DFT results

With r²SCAN, with independent particles, we obtain for ZrCo3Si2 in C2/m, #12 (gap: HSE06, wavelength: 193, period: 100, width: 30, height: 150) a thin-film refractive index (n) at λ = 193 nm of 1.88 and a k (film, λ = 193 nm) of 1.96.
Calculations on CrTi2V2O8 in P1, #1 (gap: own, wavelength: 193, period: 100, width: 30, height: 150) with r²SCAN+U, with independent particles yield a thin-film refractive index (n) at λ = 193 nm of 2.26 and a k (film, λ = 193 nm) of 1.09.